First-principles data

With PBEsol+D3(BJ)-ATM, we obtain for Ga$_{3}$Al$_{3}$P$_{4}$N$_{2}$ [P3m1, no. 156] a formation energy of -0.43 eV per atom. With r²SCAN+rVV10, we obtain for K2LiScBr6 [Fm-3m] a formation energy of -1.92 eV per atom. Calculations on Pd$_{5}$PtBi$_{2}$ [Pbam, no. 55] with r2SCAN meta-GGA yield a formation energy of -0.17 eV per atom. With OFR2, we obtain for Ba2CuAl7 [P-4m2] a formation energy of -0.26 eV per atom.